First-principles data

[r2SCAN] iridium palladium zinc boride (Ir8PdZnB6) (Pmmm, orthorhombic): DOS(EF) = 0.38 per eV per atom
[r2SCAN] Sc3Cu3GeSi2 (P-62m, hexagonal): DOS(EF) = 0.17 per eV per atom
[r2SCAN] YCu2Zn5 intermetallic (Immm, orthorhombic): DOS(EF) = 0.39 per eV per atom
[r2SCAN] iron rhodium silicide (FeRhSi) (P4/nmm, tetragonal): DOS(EF) = 0.26 per eV per atom
[r2SCAN] Ba2NiZn6 intermetallic (P-3m1, trigonal): DOS(EF) = 0.52 per eV per atom
[r2SCAN] calcium lanthanum palladium phosphide (CaLaPd5P2) (P4/mmm, tetragonal): DOS(EF) = 0.18 per eV per atom
[r2SCAN] copper magnesium tin sulfide (CuMgSnS4) (Imma, orthorhombic): DOS(EF) = 0.61 per eV per atom
[r2SCAN] ThVB4 (Cmmm): DOS(EF) = 0.090 per eV per atom
[r2SCAN+U] MnAlIrO6 (P-31c): DOS(EF) = 0.26 per eV per atom
[r2SCAN] CrNi2 (Cmcm): DOS(EF) = 1.16 per eV per atom
[r2SCAN] YCu2Zn4 intermetallic (I4/mmm, tetragonal): DOS(EF) = 0.29 per eV per atom
[r2SCAN] Ba2NiPdIn4 (Amm2): DOS(EF) = 0.48 per eV per atom
[r2SCAN] Sr2CaZn3 (P4/mmm): DOS(EF) = 0.69 per eV per atom
[r2SCAN] copper gold silicide (CuAu5Si) (P4/mmm, tetragonal): DOS(EF) = 0.33 per eV per atom
[r2SCAN+rVV10] La4PTe3 (R-3m, rhombohedral): DOS(EF) = 0.50 per eV per atom
[r2SCAN] Ta3H2 (C2/m): DOS(EF) = 0.38 per eV per atom
[r2SCAN] MnFeGa intermetallic (I4mm, tetragonal): DOS(EF) = 0.91 per eV per atom
[r2SCAN] Cu8Au4Ga intermetallic (Pmm2, orthorhombic): DOS(EF) = 0.26 per eV per atom
[r2SCAN] Mg3Ag3Zn2Ga intermetallic (P-62m, hexagonal): DOS(EF) = 0.27 per eV per atom
[r2SCAN] Co3Se8 (R-3): DOS(EF) = 0.14 per eV per atom
[r2SCAN+rVV10] NiTeSe (Cm, monoclinic): DOS(EF) = 0.42 per eV per atom
[r2SCAN] hafnium manganese boride (HfMn3B2) (P6/mmm, hexagonal): DOS(EF) = 0.44 per eV per atom
[r2SCAN] manganese rhodium arsenide (Mn4Rh2As3) (Amm2, orthorhombic): DOS(EF) = 0.38 per eV per atom
[r2SCAN+rVV10] Sr2SnBi2 (P4/mbm): DOS(EF) = 0.56 per eV per atom
[r2SCAN] HfCuGa2 (P4/mmm): DOS(EF) = 0.29 per eV per atom
[r2SCAN] WRh4Ir2 intermetallic (C2/m, monoclinic): DOS(EF) = 0.89 per eV per atom
[r2SCAN+U] MnSnO4 (I-4m2): DOS(EF) = 0.017 per eV per atom
[r2SCAN] Ni2Zn intermetallic (Pnma, orthorhombic): DOS(EF) = 0.53 per eV per atom
[r2SCAN] LuPb3 intermetallic (Pm-3m, cubic): DOS(EF) = 0.62 per eV per atom
[r2SCAN+rVV10] Y6ScSe8 (Fm-3m): DOS(EF) = 0.40 per eV per atom
[r2SCAN] CaNiCN (P4/nmm, tetragonal): DOS(EF) = 0.30 per eV per atom
[r2SCAN] BaPtGa intermetallic (P213, cubic): DOS(EF) = 0.62 per eV per atom